| Crystal | Space group | System | Method | Remark | Result | measured |
|---|---|---|---|---|---|---|
| HoZn₃P₃ | P6₃/mmc | - | r²SCAN | - | energy spacing of the two uppermost valence bands 0.00 eV | - |
| Hf4MoZn3 | P4/mmm | - | r²SCAN | - | absorptive part of the interband relative permittivity at 3 eV 18; absorptive part of the interband relative permittivity at 5 eV 8.4 | - |
| Cu₂InRuO₆ | P1̄ | - | r²SCAN | - | effective mass of electrons at an angle of 20° to [101̄] 2.0 m_e; effective mass of electrons at an angle of 6° to [11̄1] 2.5 m_e; effective mass of electrons at an angle of 19° to [011] 6.6 m_e | - |
| Si₃₆.₅Zr₅O₁₀N₄₈.₆ glass | - | - | r²SCAN with HSE06's shift | a learned potential made the glass | calculated Tauc-plot optical bandgap 3.577 eV; refractive index (633 nm) 2.062 | - |
| C17H10F6N2NiOS2 | P-1 | - | r²SCAN+rVV10 | - | principal component of the electric field gradient at the nickel site 10.0 ×10²¹ V/m²; asymmetry parameter of the electric field gradient at Ni 0.54; unsigned quadrupole coupling constant (QCC) of Ni 39.4 MHz; highest NQR transition frequency for Ni 20.6 MHz; principal component of the electric field gradient at the oxygen site -17.7 ×10²¹ V/m²; asymmetry parameter of the electric field gradient at O 0.12 | - |
| Y₂ScAuC | P4/mmm | - | r²SCAN | - | CIE 1976 lightness 70; a* (CIELAB colour) 2; yellowness (b*) 1; C*ab 2 | - |
| CaAgCoCl₅ | C2/c | - | r²SCAN+U+rVV10 | - | electron occupation of the 4d subshell per silver atom 9.9; silver 4d band centre (filled states only, valence band top at zero) -1.31 eV; electron occupation of the 3d subshell per cobalt atom 7.2; cobalt 3d band centre (filled states only, valence band top at zero) -3.14 eV; electron occupation of the 3p subshell per chlorine atom 5.7; chlorine 3p band centre (filled states only, valence band top at zero) -2.22 eV | - |
| InAlO₃ | Pm3̄m | - | SevenNet-l3i5 (machine-learned potential) | - | softest optical mode frequency at q = 0 (negative if unstable) -181.2 cm⁻¹ | - |
| Cs2LiCrH6 | P-3m1 | spins alternating (10-11) planes | PBEsol | - | net magnetic moment μ 0.00 Bohr magnetons per atom | - |
| Zr5TaSi4 | P4/m | - | SCAN | doubtful: it includes the strain energy of another functional's geometry | E_form -0.88 eV atom⁻¹ | - |
| Mg₈Mn | I4/mmm | - | r²SCAN | - | electronic density of states at the Fermi level N(EF) 0.47 per eV per atom | - |
| 2D heterostructure WSi₂N₄/MoTeS | - | - | r²SCAN+rVV10 with HSE06 band edges | - | conduction band step from the bottom layer to the top layer 1.820 eV | - |
| La2GaGe2 | C2/m | - | r²SCAN | - | bulk modulus 66 GPa | - |
| Sr₂CoO₂Br₂ | I4/mmm | - | r²SCAN+U+rVV10 | - | max. atomic-sphere spin moment ms 2.48 Bohr magnetons | - |
| InAlAs₂ | R3m | - | r²SCAN+rVV10 and r²SCAN | - | electron–LO-phonon coupling constant αe 0.114; polaron binding energy E_pol (electron) 3.9 meV; effective mass of the electron polaron 0.081 m_e; αh 0.255; hole polaron binding energy 8.9 meV; effective mass of the hole polaron 0.40 m_e | - |
| Al₂S₃ | C2/m | - | HSE06 | - | calculated energy band gap 2.65 eV | Al2S3 (wurtzite): band gap 4.1 eV (298 K) |